First-principles data

compound; symmetry; theory; remark; H2S dissociated-state energy with the fragments next to each other (r2SCAN meta-GGA) [eV]
(01-12)-oriented rhombohedral Mg2Ni3Si surface; #166; r2SCAN; on (01−12), next to Ni; -3.12